First-principles data

MnCo (space group P-6m2); DFT-LDA; cell volume 19.49 Å³; number of atoms in the cell 2
Hf3Te2SeH3I3 (space group Cm, No. 8); rVV10; cell volume 544.5 Å³; number of formula units Z 2
PtAl4Si (space group P4/mmm, No. 123); PET-OMat-S (machine-learned potential); cell volume (Z = 1) 106.0 Å³
Cu3Ag (space group P-6m2, No. 187); WC; cell volume 51.49 Å³; number of atoms in the cell 4
Rb2AsS3 (space group C2/m, No. 12); r²SCAN+rVV10; cell volume 802.3 Å³; number of formula units Z 4; volume per atom 33.43 Å³
triclinic iridium ditelluride (space group P-1, No. 2); r²SCAN+rVV10; cell volume 365.2 Å³; number of formula units Z 5; volume per atom 24.35 Å³
hafnium disulfide (space group P63mc, No. 186); PBE+D3(BJ); cell volume 131.2 Å³; number of formula units Z 2; volume per atom 21.87 Å³
Pd7Sn (space group Fm-3m, No. 225); HSE; cell volume 493.9 Å³; number of formula units Z 4
Ag2IrGa (space group Amm2); r²SCAN; cell volume 514.9 Å³; number of atoms in the cell 32; volume per atom 16.09 Å³
InGaSc6N8 (space group Fmm2, No. 42); GGA-PBE; cell volume 864.1 Å³; number of formula units Z 4; volume per atom 13.50 Å³
selenium (space group C2/m, No. 12); PBE+D2; cell volume (6 atoms) 133.8 Å³; volume per atom 22.31 Å³
Mg2WPt9 (space group P4/mmm, No. 123); r²SCAN; cell volume (12 atoms) 182.3 Å³
ordered Hf0.5Zr0.5PS (space group Imm2, No. 44); r²SCAN; cell volume 214.9 Å³; number of atoms in the cell 12; volume per atom 17.91 Å³
La8IrPt5 (space group I-4); r²SCAN; cell volume 760.8 Å³; number of atoms in the cell 28; volume per atom 27.17 Å³
In5As4Sb (space group I-4m2); PBE+D4; cell volume 600.5 Å³; number of formula units Z 2
pure-silica chabazite (SiO2) (space group R-3m); r²SCAN; cell volume (hexagonal axes, 108 atoms) 2377 Å³; volume per atom 22.01 Å³
C10H26O6P2Sn (space group P-1, No. 2); r²SCAN+rVV10; cell volume (45 atoms) 405.0 Å³
BiSbS3 (space group C2/m, No. 12); PBE+D3(BJ); cell volume (20 atoms) 480.9 Å³
Al5N2P3 (space group R3m, No. 160); PET-OMAD-S (machine-learned potential); cell volume (hexagonal axes) 482.3 Å³; number of atoms in the cell 30; volume per atom 16.08 Å³
Ca2N2H (space group C2/c); AM05; cell volume 293.3 Å³; number of atoms in the cell 20
Ag3In (space group P-3m1, No. 164); optB86b-vdW; cell volume (4 atoms) 75.10 Å³
Ti3V2N5 (space group Immm); MACE-MPA-0 (machine-learned potential); cell volume (20 atoms) 182.2 Å³
NbCoNiAl (space group F-43m, No. 216); GGA-PBEsol; cell volume (Z = 4) 206.1 Å³
CBrN (space group Pmmn, No. 59); HSE06+D3; cell volume 143.7 Å³; number of formula units Z 2; volume per atom 23.95 Å³
PbCu3InS4 (space group Ama2, No. 40); r²SCAN; cell volume (36 atoms) 728.9 Å³; volume per atom 20.25 Å³
La2AgSi (space group Fm-3m); PET-OMAD-S (machine-learned potential); cell volume (Z = 4) 403.7 Å³
Pd5Cu2In2 (space group P4/mmm, No. 123); r²SCAN; cell volume (18 atoms) 274.1 Å³
Sr3La4O9 (space group Cc, No. 9); HSE; cell volume (Z = 4) 1041 Å³; volume per atom 16.26 Å³
ordered BaSb1.5As0.5P (space group P1, No. 1); PET-OMAD-S (machine-learned potential); cell volume (8 atoms) 238.5 Å³
W2IrPt (space group I4/mmm, No. 139); r²SCAN; cell volume 120.4 Å³; number of formula units Z 2
NiCuAg3 (space group Cm, No. 8); r²SCAN; cell volume 147.1 Å³; number of formula units Z 2
OsOF3 (space group P212121, No. 19); r²SCAN; cell volume (20 atoms) 243.0 Å³